Calculated properties

1. K₂AuAlCl₆ (C2, monoclinic): r2SCAN+rVV10 m_h* along a 2.6 m₀, hole eff. mass (b direction) 8.9 m₀
2. ErHg₃ (P6₃/mmc, hexagonal): r2SCAN unscreened intraband plasma energy 5.52 eV, minimum Drude plasma frequency over polarization directions 5.40 eV, lowest volume plasmon energy E_p 9.39 eV, plasmonic figure of merit −ε′/ε″ at 633 nm 1.1, absorptance averaged over the solar spectrum in the opaque limit 27 %, T_vis of a 10 nm film 30 %
3. Zr₂Nb₂Rh (I4/mmm, tetragonal): PBEsol G-modulus 52 GPa, Young's modulus 141 GPa
4. Cu2CdGeSe4 (Pc), holes: r2SCAN with spin–orbit coupling (remark: The undoped crystal's own electrons and holes change the coefficient by 10 μV/K or more up to 10¹⁸ per cm³ at 300 K, up to 10¹⁹ at 600 K and up to 10²⁰ at 900 K, and the second set's often at heavier doping and lower temperature too. Those values, of which some even have their sign reversed, hang on the gap, and on giving electrons and holes the same relaxation time. r2SCAN usually makes a gap too narrow. HSE06 gives these bands a gap of 0.85 eV) peak relaxation-time-normalized power factor at 300 K 6.6 ×10¹⁰ W/(m K² s), peak relaxation-time-normalized power factor at 600 K 19 ×10¹⁰ W/(m K² s), peak relaxation-time-normalized power factor at 900 K 30 ×10¹⁰ W/(m K² s)
5. Cd₄BeO₅ (P-42₁m, tetragonal): r2SCAN density ρ 7.50 g/cm3, decomposition energy (negative if stable) 36 meV/atom, E_coh 3.79 eV atom⁻¹, electronic DOS g(E_F) 0.02 per eV per atom
6. Sr₂AuGa₃Al₄ (P-4m2, tetragonal): r2SCAN Drude plasma frequency 4.30 eV, square root of the mean-square Fermi velocity 7.34 ×10⁵ m/s, resistivity–mean free path product (ρλ) 21.4 ×10⁻¹⁶ Ω m², minimum unscreened plasma frequency 2.02 eV, max. plasma freq. 5.07 eV, best-axis ρλ 16.0 ×10⁻¹⁶ Ω m²
7. YNi₂Zn (Pmma, orthorhombic): r2SCAN stiffness coefficient c11 186 GPa, stiffness coefficient c12 68.9 GPa, stiffness coefficient c13 50.8 GPa, stiffness coefficient c22 198 GPa, stiffness coefficient c23 69.6 GPa, stiffness coefficient c33 149 GPa
8. BaSnAs₂ (I-42d, tetragonal): r2SCAN+rVV10 shifted to the HSE06 gap calculated absorption onset relative to the band gap 0.29 eV, direct-transition absorption onset at α = 10 × 10⁴ cm⁻¹ 2.12 eV, absorption coefficient at 589 nm from direct transitions 9.7 per μm, ideal solar conversion efficiency of a 0.5 micron thick PV cell without phonon-assisted absorption 22.9 %
9. yttrium orthoscandate (YScO₃) (P6₃/mmc, hexagonal): BLYP calculated band-gap energy 3.2 eV; vs observed: YScO3 (amorphous): band gap = 6.0 eV (film)
10. CsTlF₂ (C2/m, monoclinic): r2SCAN EFG V_zz (Cs) 4.37 ×10²¹ V/m², electric field gradient asymmetry η at the cesium nucleus 0.36, unsigned quadrupole coupling constant (QCC) of Cs 0.363 MHz, highest nuclear quadrupole resonance frequency of cesium 0.077 MHz, EFG V_zz (Tl) -20.1 ×10²¹ V/m², electric field gradient asymmetry η at the thallium nucleus 0.38
11. SrSbPO₆ (P312, trigonal): r2SCAN lowest Γ-point phonon frequency excluding acoustic modes (imaginary reported as negative) 131.0 cm-1, average ε_∞ 3.189, static refractive index n(0) averaged over directions 1.786, optical birefringence (extraordinary minus ordinary) -0.159
12. Au₈In₂Al₃ (Cmmm, orthorhombic): r2SCAN minimum Au–Al interatomic distance 2.58 Å, minimum Au–In interatomic distance 2.83 Å
13. CdZn₅Se₆ (P3m1, trigonal), on the lattice of MgZn5Se6: PBEsol (remark: without LO-TO splitting) maximum zone-center phonon frequency (no LO-TO splitting) 245 cm-1
14. tetragonal YSi₂(001) with a pyrite CoS₂(100) overlayer: r2SCAN+rVV10 work of separation per unit area 1.33 J/m², minimum interfacial distance 2.34 Å, Φ(CoS₂) − Φ(YSi₂) 0.35 eV
15. In5Te2Se2S (R3m), (11-20) surface, 6.2 Å film: PBEsol DOS within ~0.2 eV of E_F 0.353 states/eV per atom
16. calcium sulfhydrate (Ca(SH)₂) (P-3m1, trigonal): r2SCAN+rVV10 cell volume per atom 19 Å³ per atom